DFT results

Within r2SCAN+rVV10, Gd5CuBi3 (P63/mcm) is found to have an E above hull of 0.0 meV per atom, a cohesive energy of 4.53 eV atom⁻¹, a DOS at EF of 0.36 per eV per atom, a bare Sommerfeld coefficient of 7.65 mJ/(mol K²), a calculated density of 10.03 g/cm^3 and a ΔEf with SOC of -0.821 eV atom⁻¹.

Within r2SCAN, YMg7Zn5 (Imm2) is found to have an E above hull of 11 meV per atom, a cohesive energy of 1.96 eV atom⁻¹, a DOS at EF of 0.28 per eV per atom, a bare Sommerfeld coefficient of 8.5 mJ/(mol K²) and a calculated density of 3.95 g/cm^3.

Within r2SCAN, La2In3Sn3 (Pmmm) is found to have an E above hull of 0.0 meV per atom, a cohesive energy of 3.71 eV atom⁻¹, a DOS at EF of 0.47 per eV per atom, a bare Sommerfeld coefficient of 8.80 mJ/(mol K²), a calculated density of 7.42 g/cm^3 and a ΔEf with SOC of -0.603 eV atom⁻¹.

Within r2SCAN, LaRhIrGe2 (I-4m2) is found to have an E above hull of 2 meV per atom, a cohesive energy of 5.77 eV atom⁻¹, a DOS at EF of 0.36 per eV per atom, a bare Sommerfeld coefficient of 4.25 mJ/(mol K²), a calculated density of 10.28 g/cm^3 and a ΔEf with SOC of -0.913 eV atom⁻¹.